Calculated properties

At the r2SCAN+U level, sigma-nickel pyrophosphate [P21/c] (temperature: 500) shows a share of the heat-carrying phonons' scattering that is by four-phonon collisions at 500 K by the Boltzmann equation in r2SCAN+U of 25.0 % and a free path beyond which half of the heat is carried at 500 K by the Boltzmann equation in r2SCAN+U of 12.2 nm.